First-principles data

| Compound | Functional | Remark | Result |
|---|---|---|---|
| YNiBi (110) with a Ga2AsP (100) [zincblende (110)] overlayer | r2SCAN+rVV10 | - | work of separation 1.44 J/m²; shortest distance across 2.27 Å; interface dipole 1.02 eV |
| BaO (100) with a monoclinic Al2O3 (100) overlayer | r2SCAN+rVV10 | - | work of separation 0.941 J/m²; shortest distance across 1.86 Å; interface dipole 2.86 eV |
| P-3m1 Co2AlSi2(0001) on P63/mmc MnAs(10-11), fit 2 | r2SCAN+rVV10 | - | work of separation 2.16 J/m²; shortest distance across 2.41 Å; contact potential 1.35 eV |
| R-3m KPrS2(0001) on P63mc ZnS(10-10) [4H polytype] | r2SCAN+rVV10 | - | work of separation 0.17 J/m²; shortest distance across 3.21 Å; interface dipole -0.83 eV |
| Sr2Ta2O7 (010) with a RuAl (100) overlayer | r2SCAN+rVV10 | this method failed a lab check: work of separation | work of separation 1.55 J/m² |
| Cs2PtCl6 (111) with a Sr3SiO5 (101) overlayer | r2SCAN+rVV10 | - | work of separation 0.61 J/m²; shortest distance across 2.76 Å; interface dipole -0.11 eV |
| cubic PbTiO3 (100) with a Zr5Te4 (110) overlayer | r2SCAN+rVV10 | this method failed a lab check: work of separation | work of separation 1.45 J/m² |
| Ir (111)/valentinite-type Sb2O3 (100) | r2SCAN+rVV10 | this method failed a lab check: a work of adhesion's change between two substrates | work of separation 0.86 J/m²; work of adhesion (at most twice the metal's surface energy) 0.86 J/m²; contact angle 135 degrees |
| SnO (001) with a HoN (100) overlayer | r2SCAN+rVV10 | - | work of separation 0.43 J/m²; shortest distance across 3.54 Å; interface dipole -0.43 eV |
| NiSi (001) with a CoGa (110) overlayer | r2SCAN+rVV10 | - | work of separation 3.12 J/m²; shortest distance across 2.26 Å; contact potential 0.419 eV |
| CeO2 (111) with a CaIn2P2 (0001) overlayer | r2SCAN+rVV10 | - | work of separation 1.65 J/m²; shortest distance across 2.04 Å; interface dipole -0.91 eV |
| Ir (001)/GeO2 (110) (rutile type) | r2SCAN+rVV10 | this method failed a lab check: a work of adhesion's change between two substrates | work of separation 1.69 J/m²; work of adhesion (at most twice the metal's surface energy) 1.69 J/m²; contact angle 122 degrees |
| BaSrTi2O6 (110) [perovskite (100)] with a ZnAl2Se4 (100) overlayer | r2SCAN+rVV10 | - | work of separation 0.26 J/m²; shortest distance across 2.87 Å; interface dipole -0.73 eV |
| Au (111) with a TbMg (110) overlayer | r2SCAN+rVV10 | - | work of separation 3.15 J/m²; shortest distance across 2.66 Å; contact potential -1.49 eV |
| I4/mmm Pt2Si(100) on P-3m1 Sm2O2S(01-11) | r2SCAN+rVV10 | this method failed a lab check: work of separation | work of separation 1.13 J/m² |
| Im-3m Cs(110) on R-3m SrCN2(01-12) | r2SCAN+rVV10 | this method failed a lab check: work of separation | work of separation 0.26 J/m² |
| R-3m SrCN2(01-12) on F-43m GaP(110) | r2SCAN+rVV10 | - | work of separation 1.12 J/m²; shortest distance across 2.15 Å; interface dipole -2.74 eV |
| P63/mmc Ru2B3(10-12) on Fm-3m CaS(100) | r2SCAN+rVV10 | this method failed a lab check: work of separation | work of separation 1.25 J/m² |
| Sc2Se3 (001) with a Bi2In4S9 (001) overlayer | r2SCAN+rVV10 | - | work of separation 0.82 J/m²; shortest distance across 2.57 Å; interface dipole 0.21 eV |
| Au (111)/fluorite-type PbF2 (111) | r2SCAN+rVV10 | this method failed a lab check: a work of adhesion's change between two substrates | work of separation 0.52 J/m²; work of adhesion (at most twice the metal's surface energy) 0.52 J/m²; contact angle 125 degrees |
| RuP2 (010) with an AlInN2 (100) [wurtzite (11-20)] overlayer | r2SCAN+rVV10 | - | work of separation 2.27 J/m²; shortest distance across 1.69 Å; interface dipole -0.52 eV |
| SrIn2O4 (100) with a Zr (10-11) overlayer | r2SCAN+rVV10 | this method failed a lab check: work of separation | work of separation 4.56 J/m² |
| SrTa2O6 (100) with a Ta2B (101) overlayer | r2SCAN+rVV10 | this method failed a lab check: work of separation | work of separation 2.19 J/m² |
| BiInO3 (010) with an Au (110) overlayer, lattice match 2 | r2SCAN+rVV10 | this method failed a lab check: work of separation | work of separation 1.12 J/m² |
| Pm-3m AuZn(110) on R-3m CdCN2(01-12) | r2SCAN+rVV10 | this method failed a lab check: work of separation | work of separation 0.872 J/m² |
| SnSe2 (0001) with a MgBr2 (0001) overlayer | r2SCAN+rVV10 | - | work of separation 0.225 J/m²; shortest distance across 3.92 Å; interface dipole -0.106 eV |
| Ca (111)/rhenium diboride-type ReB2 (10−10) | r2SCAN+rVV10 | - | work of separation 2.92 J/m²; work of adhesion (at most twice the metal's surface energy) 1.12 J/m²; contact angle 0 degrees; spacing 2.22 Å |
| Bi2Te3 (0001) with a Cu3Sn (021) overlayer | r2SCAN+rVV10 | this method failed a lab check: work of separation | work of separation 0.55 J/m² |
| P63/m Ba4Ta2O9(0001) on P-3m1 Ba5Ta4O15(0001) | r2SCAN+rVV10 | - | work of separation 1.16 J/m²; shortest distance across 2.53 Å; interface dipole -1.78 eV |
| R-3m SrSn2As2(0001) on P63/m Ba4Ta2O9(0001) | r2SCAN+rVV10 | this method failed a lab check: work of separation | work of separation 0.20 J/m² |
| Fd-3m NdPt2(110) on Cmcm ZrSi2(001) | r2SCAN+rVV10 | - | work of separation 3.07 J/m²; shortest distance across 2.33 Å; contact potential -0.51 eV |
| Ga(010) on Ta-ended TaN(10−11) (tungsten carbide structure) | r2SCAN+rVV10 | - | work of separation 3.25 J/m²; work of adhesion (at most twice the metal's surface energy) 2.64 J/m²; contact angle 0 degrees; spacing 2.26 Å |